compound	symmetry	case	method	remark	result
MgO	No. 72	-	r²SCAN	-	electron m* (∥ a) 0.38 m₀; me*[010] 0.42 m₀; electron effective mass along [001] 0.46 m₀
TlY(SeO₄)₂	No. 12	-	r²SCAN	-	Se 4p electron count per atom (filled states) 1.4; centre of gravity of the occupied Se 4p states with respect to the top of the valence band -5.36 eV; O 2p electron count per atom (filled states) 4.9; centre of gravity of the occupied O 2p states with respect to the top of the valence band -2.19 eV
Ba₃Ga₂Al₃	No. 194	substitutional In impurity at the Ga site, 1 in every 8 substituted	r²SCAN	-	near-Fermi-level density of states (DOS, window half-width ≈ 0.4 eV) 0.405 states/eV per atom
Y₃InN₂	No. 194	external pressure of 4 GPa	GGA-PBEsol	-	near-Fermi-level density of states (DOS, window half-width ≈ 0.4 eV) 0.412 states/eV per atom
zinc-blende InP	F-43m	-	r²SCAN	-	fixed-lattice el-ph contribution to dE_g/dT at 300 K -0.29 meV/K; zero-point vibrational correction to the bandgap without lattice expansion -46 meV; electron-phonon renormalization of the band gap at 300 K (fixed lattice) -111 meV
BaCuCrAs2	I-4m2	spins parallel	r²SCAN	-	near-Fermi-level density of states (DOS, window half-width ≈ 0.4 eV) 0.384 states/eV per atom; spin polarization near the Fermi level 95.50 %; maximum local spin moment 3.072 Bohr magnetons
BaZn₂(SeO₃)₂Cl₂	No. 166	-	r²SCAN	-	formation enthalpy -1.6 eV/atom
amorphous 33BaO-33SiO₂-24.2ZrO₂-9.9La₂O₃ (mol%)	-	-	r2SCAN+rVV10	a learned potential made the glass	mass density (ρ) 4.84 g/cm³